With r2SCAN+U, we obtain for O3 Sm1 V1 (space group Pnma) an isochoric heat capacity (50 K) of 13.5 J/(mol K), an isochoric heat capacity (100 K) of 37.5 J/(mol K), an isochoric heat capacity (200 K) of 77.5 J/(mol K), an isochoric heat capacity (298 K) of 97.5 J/(mol K), an isochoric heat capacity (600 K) of 116.5 J/(mol K) and an isochoric heat capacity (1000 K) of 121.5 J/(mol K).
With r2SCAN+rVV10, we obtain for K1 Li1 Se3 Th1 (space group Cmcm) an isochoric heat capacity (50 K) of 58.8 J/(mol K), an isochoric heat capacity (100 K) of 102.6 J/(mol K), an isochoric heat capacity (200 K) of 131.4 J/(mol K), an isochoric heat capacity (298 K) of 140.4 J/(mol K), an isochoric heat capacity (600 K) of 147.0 J/(mol K) and an isochoric heat capacity (1000 K) of 148.8 J/(mol K).
With r2SCAN+rVV10, we obtain for As2 Cl9 Cs2 Rb1 (space group P-3m1) an isochoric heat capacity (50 K) of 167 J/(mol K), an isochoric heat capacity (100 K) of 263 J/(mol K), an isochoric heat capacity (200 K) of 321 J/(mol K), an isochoric heat capacity (298 K) of 336 J/(mol K), an isochoric heat capacity (600 K) of 346 J/(mol K) and an isochoric heat capacity (1000 K) of 349 J/(mol K).
With r2SCAN+rVV10, we obtain for ordered CaSe0.8S0.2 (space group Immm) an isochoric heat capacity (50 K) of 13.0 J/(mol K), an isochoric heat capacity (100 K) of 32.0 J/(mol K), an isochoric heat capacity (200 K) of 44.0 J/(mol K), an isochoric heat capacity (298 K) of 47.2 J/(mol K), an isochoric heat capacity (600 K) of 49.2 J/(mol K) and an isochoric heat capacity (1000 K) of 49.6 J/(mol K).
Calculations on C6 La1 N9 (space group Cmcm) with r2SCAN yield an isochoric heat capacity (50 K) of 64 J/(mol K), an isochoric heat capacity (100 K) of 136 J/(mol K), an isochoric heat capacity (200 K) of 210 J/(mol K), an isochoric heat capacity (298 K) of 251 J/(mol K), an isochoric heat capacity (600 K) of 315 J/(mol K) and an isochoric heat capacity (1000 K) of 354 J/(mol K).
Calculations on chalcopyrite MgGeP2 with r2SCAN yield an isochoric heat capacity (50 K) of 17.2 J/(mol K), an isochoric heat capacity (100 K) of 42.0 J/(mol K), an isochoric heat capacity (200 K) of 74.4 J/(mol K), an isochoric heat capacity (298 K) of 86.4 J/(mol K), an isochoric heat capacity (600 K) of 96.0 J/(mol K) and an isochoric heat capacity (1000 K) of 98.4 J/(mol K).
Calculations on CaMnSiO4 (space group Pnma) with r2SCAN+U yield an isochoric heat capacity (50 K) of 15.4 J/(mol K), an isochoric heat capacity (100 K) of 51.1 J/(mol K), an isochoric heat capacity (200 K) of 100.1 J/(mol K), an isochoric heat capacity (298 K) of 126.0 J/(mol K), an isochoric heat capacity (600 K) of 157.5 J/(mol K) and an isochoric heat capacity (1000 K) of 168.0 J/(mol K).
Calculations on BaDy2O4 (space group Pnma) with r2SCAN yield an isochoric heat capacity (50 K) of 32.9 J/(mol K), an isochoric heat capacity (100 K) of 75.6 J/(mol K), an isochoric heat capacity (200 K) of 127.4 J/(mol K), an isochoric heat capacity (298 K) of 149.1 J/(mol K), an isochoric heat capacity (600 K) of 167.3 J/(mol K) and an isochoric heat capacity (1000 K) of 172.2 J/(mol K).
Calculations on Bi1 S3 Sc1 (space group P21/m) with r2SCAN+rVV10 yield an isochoric heat capacity (50 K) of 32.5 J/(mol K), an isochoric heat capacity (100 K) of 70.5 J/(mol K), an isochoric heat capacity (200 K) of 104.5 J/(mol K), an isochoric heat capacity (298 K) of 115.0 J/(mol K), an isochoric heat capacity (600 K) of 122.0 J/(mol K) and an isochoric heat capacity (1000 K) of 124.0 J/(mol K).
With r2SCAN+U, we obtain for Cu2ScCrO4 (space group P-3m1) an isochoric heat capacity (50 K) of 28.8 J/(mol K), an isochoric heat capacity (100 K) of 63.2 J/(mol K), an isochoric heat capacity (200 K) of 120.0 J/(mol K), an isochoric heat capacity (298 K) of 152.0 J/(mol K), an isochoric heat capacity (600 K) of 184.8 J/(mol K) and an isochoric heat capacity (1000 K) of 194.4 J/(mol K).
With r2SCAN, we obtain for Mn3Co8Si5 (space group Pm-3m) an isochoric heat capacity (50 K) of 29 J/(mol K), an isochoric heat capacity (100 K) of 147 J/(mol K), an isochoric heat capacity (200 K) of 296 J/(mol K), an isochoric heat capacity (298 K) of 347 J/(mol K), an isochoric heat capacity (600 K) of 386 J/(mol K) and an isochoric heat capacity (1000 K) of 394 J/(mol K).
Calculations on Eu2 Ga3 Ir1 (space group P63/mmc) with r2SCAN yield an isochoric heat capacity (50 K) of 66.6 J/(mol K), an isochoric heat capacity (100 K) of 116.4 J/(mol K), an isochoric heat capacity (200 K) of 139.8 J/(mol K), an isochoric heat capacity (298 K) of 145.2 J/(mol K), an isochoric heat capacity (600 K) of 148.2 J/(mol K) and an isochoric heat capacity (1000 K) of 149.4 J/(mol K).